Formula  Symmetry  Theory  Interstitial electron count per f.u.
Sc6MgAl2  #136  r²SCAN  0.34